- GaSn2Ge (I-42d): DFT-r2SCAN elastic constant (C11) 58.7 GPa, elastic constant (C12) 45.4 GPa, elastic constant (C13) 41.9 GPa, elastic constant (C33) 59.7 GPa, elastic constant (C44) 12.1 GPa, elastic constant (C66) 25.7 GPa
- tetragonal FeIn(AsO4)2 (#119): r2SCAN+U elastic constant (C11) 243 GPa, elastic constant (C12) 72.6 GPa, elastic constant (C13) 129 GPa, elastic constant (C33) 368 GPa, elastic constant (C44) 66.1 GPa, elastic constant (C66) 34.8 GPa
- CuSn(BO3)2 (P-1): DFT-r2SCAN elastic constant (C44) 54.9 GPa, elastic constant (C55) 54.5 GPa, elastic constant (C66) 106 GPa, elastic constant (C14) -33.7 GPa, elastic constant (C15) -4.2 GPa, elastic constant (C16) 21.3 GPa
- monoclinic Y4GeTe4 (#12): r2SCAN+rVV10 elastic constant (C11) 77.8 GPa, elastic constant (C12) 30.5 GPa, elastic constant (C13) 19.5 GPa, elastic constant (C22) 95.2 GPa, elastic constant (C23) 15.6 GPa, elastic constant (C33) 104 GPa
- Ba4Ta2O9 (P63/m): DFT-r2SCAN elastic constant (C11) 142 GPa, elastic constant (C12) 69.6 GPa, elastic constant (C13) 57.5 GPa, elastic constant (C33) 104 GPa, elastic constant (C44) 35.5 GPa
- orthorhombic intermetallic LaSc5Ru6 (#71): DFT-r2SCAN elastic constant (C44) 44.3 GPa, elastic constant (C55) 90.6 GPa, elastic constant (C66) 43.1 GPa
- triclinic BaAg2GeTeS3 (#1): r2SCAN+rVV10 elastic constant (C24) -6.5 GPa, elastic constant (C25) 6.2 GPa, elastic constant (C26) -7.0 GPa, elastic constant (C34) -1.9 GPa, elastic constant (C35) 10.6 GPa, elastic constant (C36) -2.8 GPa
- tetragonal intermetallic Hf2In3 (#83): DFT-r2SCAN elastic constant (C11) 163 GPa, elastic constant (C12) 65.8 GPa, elastic constant (C13) 71.9 GPa, elastic constant (C33) 149 GPa, elastic constant (C44) 72.2 GPa, elastic constant (C66) 50.9 GPa
- Nb2CoIrSn2 (Pm): DFT-r2SCAN elastic constant (C44) 84.0 GPa, elastic constant (C55) 84.0 GPa, elastic constant (C66) 76.5 GPa, elastic constant (C15) 5.8 GPa, elastic constant (C25) -3.0 GPa, elastic constant (C35) 0.9 GPa
- triclinic Al9CrO12(BO3)2 (#1): r2SCAN+U elastic constant (C45) 0.5 GPa, elastic constant (C46) -2.3 GPa, elastic constant (C56) 4.1 GPa
- tetragonal La2Ru3PtGe4 (lanthanum ruthenium platinum germanide) (#115): DFT-r2SCAN elastic constant (C11) 229 GPa, elastic constant (C12) 96.8 GPa, elastic constant (C13) 80.8 GPa, elastic constant (C33) 174 GPa, elastic constant (C44) 73.7 GPa, elastic constant (C66) 95.7 GPa
- monoclinic intermetallic FeCo4Ga (#12): DFT-r2SCAN elastic constant (C46) 2.0 GPa
- orthorhombic intermetallic Ba4Au3Ga (#25): DFT-r2SCAN elastic constant (C44) 14.3 GPa, elastic constant (C55) 11.3 GPa, elastic constant (C66) 12.3 GPa
- monoclinic GdCu2O4 (gadolinium copper oxide) (#15): DFT-r2SCAN elastic constant (C46) -6.3 GPa
- Sc4IrAl3 (Pmmm): DFT-r2SCAN elastic constant (C44) 31.7 GPa, elastic constant (C55) 97.6 GPa, elastic constant (C66) 95.6 GPa
- orthorhombic La3Si (lanthanum silicide) (#63): DFT-r2SCAN elastic constant (C11) 70.4 GPa, elastic constant (C12) 19.9 GPa, elastic constant (C13) 23.8 GPa, elastic constant (C22) 42.9 GPa, elastic constant (C23) 25.6 GPa, elastic constant (C33) 62.9 GPa
- K2SrNi(NO2)6 (Fm-3): r2SCAN+U elastic constant (C11) 84.8 GPa, elastic constant (C12) 14.8 GPa, elastic constant (C44) 12.0 GPa
- Rh5Ga3 (Cmmm): DFT-r2SCAN elastic constant (C44) 91.3 GPa, elastic constant (C55) 127 GPa, elastic constant (C66) 106 GPa
- monoclinic intermetallic YPd2Au6 (#12): DFT-r2SCAN elastic constant (C46) -2.7 GPa
- tetragonal Sr2ScPd4Ge3 (strontium scandium palladium germanide) (#115): DFT-r2SCAN elastic constant (C11) 134 GPa, elastic constant (C12) 51.0 GPa, elastic constant (C13) 80.0 GPa, elastic constant (C33) 128 GPa, elastic constant (C44) 36.2 GPa, elastic constant (C66) 32.1 GPa
- Sc10As3Se3 (P-62m): DFT-r2SCAN elastic constant (C11) 179 GPa, elastic constant (C12) 65.5 GPa, elastic constant (C13) 41.5 GPa, elastic constant (C33) 168 GPa, elastic constant (C44) 45.2 GPa
- monoclinic Ca2LaSbO6 (#7): DFT-r2SCAN elastic constant (C46) -5.5 GPa
- Mn2Nb2O7 (C2/m): r2SCAN+U elastic constant (C44) 27.7 GPa, elastic constant (C55) 34.2 GPa, elastic constant (C66) 30.2 GPa, elastic constant (C15) 6.0 GPa, elastic constant (C25) 13.1 GPa, elastic constant (C35) 1.7 GPa
- orthorhombic CaPdSb (calcium palladium antimonide) (#62): DFT-r2SCAN elastic constant (C11) 106 GPa, elastic constant (C12) 40.2 GPa, elastic constant (C13) 49.1 GPa, elastic constant (C22) 143 GPa, elastic constant (C23) 72.4 GPa, elastic constant (C33) 132 GPa
- monoclinic intermetallic Ho5Ir2 (#15): DFT-r2SCAN elastic constant (C44) 38.0 GPa, elastic constant (C55) 35.5 GPa, elastic constant (C66) 16.0 GPa, elastic constant (C15) 2.2 GPa, elastic constant (C25) -4.2 GPa, elastic constant (C35) -0.4 GPa
- tetragonal Na5Ho4Si4O16F (#82): DFT-r2SCAN elastic constant (C11) 192 GPa, elastic constant (C12) 88.2 GPa, elastic constant (C13) 76.5 GPa, elastic constant (C33) 228 GPa, elastic constant (C44) 57.0 GPa, elastic constant (C66) 51.9 GPa
- monoclinic intermetallic MnAg2Au8 (#12): DFT-r2SCAN elastic constant (C11) 180 GPa, elastic constant (C12) 127 GPa, elastic constant (C13) 108 GPa, elastic constant (C22) 164 GPa, elastic constant (C23) 125 GPa, elastic constant (C33) 183 GPa
- orthorhombic intermetallic Ba5In2 (#72): DFT-r2SCAN elastic constant (C11) 29.5 GPa, elastic constant (C12) 9.9 GPa, elastic constant (C13) 10.4 GPa, elastic constant (C22) 25.9 GPa, elastic constant (C23) 8.0 GPa, elastic constant (C33) 28.6 GPa
- monoclinic BaCrSeO6 (#5): DFT-r2SCAN elastic constant (C46) -23.8 GPa
- triclinic Na6U2Mo4O21 (sodium uranium molybdenum oxide) (#2): DFT-r2SCAN elastic constant (C44) 24.9 GPa, elastic constant (C55) 27.2 GPa, elastic constant (C66) 19.3 GPa, elastic constant (C14) 2.9 GPa, elastic constant (C15) -12.4 GPa, elastic constant (C16) -2.5 GPa
- tetragonal intermetallic ZrMnRu2 (#123): DFT-r2SCAN elastic constant (C11) 324 GPa, elastic constant (C12) 109 GPa, elastic constant (C13) 138 GPa, elastic constant (C33) 303 GPa, elastic constant (C44) 108 GPa, elastic constant (C66) 89.7 GPa
- orthorhombic Cs2Mg3SiAs4 (#21): r2SCAN+rVV10 elastic constant (C44) 15.0 GPa, elastic constant (C55) 27.4 GPa, elastic constant (C66) 16.3 GPa